Formula & Space group & Method & Remark & Result \\
\hline
ordered PtSe$_{1.5}$Te$_{0.5}$ & P2$_1$/m, #11 & rVV10 & - & cell volume V (12 atoms) 277.4 Å³ \\
Al$_7$N$_5$P$_2$ & I$\bar{4}$m2, #119 & PET-MAD-S 1.6 (machine-learned potential) & - & volume of the unit cell 357.5 Å³; number of atoms in the cell 28; volume per atom 12.77 Å³ \\
BiSbIn2O6 & Pmn21 & PET-OMat-S (machine-learned potential) & - & unit-cell volume 281.0 Å³; number of atoms in the cell 20; volume per atom 14.05 Å³ \\
Nb$_2$MoRu & Fm$\bar{3}$m, #225 & mBEEF & - & conventional cell volume 253.8 Å³; number of formula units Z 4 \\
ordered Ge$_{0.5}$Sn$_{0.5}$O & P4/nmm, #129 & r²SCAN+rVV10 & - & volume of the conventional unit cell (8 atoms) 123.4 Å³ \\
Te$_7$O$_{12}$F$_4$ & C2, #5 & r²SCAN+rVV10 & - & conventional cell volume 693.2 Å³; number of atoms in the cell 46 \\
CeAg2Sc2S6 & C2/m & r2SCAN meta-GGA & - & cell volume (Z = 2) 487.3 Å³ \\
Y$_2$Sc$_3$N$_5$ & Immm, #71 & PET-OMAD-S (machine-learned potential) & - & unit-cell volume 248.3 Å³; number of formula units Z 2 \\
Ca$_2$HgZnS$_4$ & I$\bar{4}$2m, #121 & r2SCAN meta-GGA & - & cell volume (16 atoms) 424.5 Å³; volume per atom 26.53 Å³ \\
Ag$_3$AuAl & Cm, #8 & HISS & - & volume of the unit cell 170.8 Å³; number of atoms in the cell 10 \\
PtPoO$_4$ & P2$_1$/c, #14 & r²SCAN+rVV10 & - & unit cell volume (24 atoms) 301.9 Å³ \\
Pt$_6$Ni$_5$Si & Cmmm, #65 & r2SCAN meta-GGA & - & unit cell volume (24 atoms) 315.2 Å³; volume per atom 13.14 Å³ \\
LiCdVO$_4$ & Cmcm, #63 & r²SCAN+U & - & conventional cell volume 343.3 Å³; number of formula units Z 4 \\
Li$_2$Mg$_5$Ni$_3$O$_{10}$ & P$\bar{1}$, #2 & r2SCAN meta-GGA & - & unit cell volume (Z = 1) 177.6 Å³ \\
Pb$_2$Hf$_2$N$_3$F$_3$ & Pmmm, #47 & DFT (PBE) & - & unit cell volume 152.0 Å³; number of atoms in the cell 10 \\
Bi2Se2Te & I4/mmm & SevenNet-0 (machine-learned potential) & doubtful: it relaxed to a cell whose proportions differ from the given one's by over 8% & unit-cell volume (10 atoms) 296.6 Å³ \\
PtTeSe & P3m1, #156 & r²SCAN+D4 & - & unit cell volume 68.43 Å³; number of formula units Z 1; volume per atom 22.81 Å³ \\
Cr$_2$BiTe$_6$ & P$\bar{3}$1m, #162 & DFT-LDA & - & volume of the conventional unit cell 237.3 Å³; number of atoms in the cell 9 \\
BaMgAuGa$_2$ & Imm2, #44 & HSE06 hybrid DFT & - & conventional cell volume (10 atoms) 239.4 Å³ \\
Fe$_2$PtCu$_8$ & C2/m, #12 & DFT (PBEsol) & - & cell volume 258.7 Å³; number of formula units Z 2 \\
YMoC2 & Pnma & r2SCAN meta-GGA & - & volume of the conventional unit cell (Z = 4) 208.3 Å³ \\
SbAsS2F2 & Pmc21 & r²SCAN+D4 & - & unit-cell volume 245.0 Å³; number of atoms in the cell 12; volume per atom 20.42 Å³ \\
H$_2$SCl$_2$O$_4$ & Cm, #8 & PBE+D3 & - & unit cell volume (Z = 2) 274.9 Å³; volume per atom 15.27 Å³ \\
ordered SrSe$_{0.25}$Te$_{0.75}$ & Cmmm, #65 & PET-OMAD-S (machine-learned potential) & - & unit-cell volume 550.1 Å³; number of atoms in the cell 16 \\